First-principles data

Within r2SCAN+rVV10, CsV2F7 (Cmcm) is found to have a total spin moment per formula unit of 0.00 μB.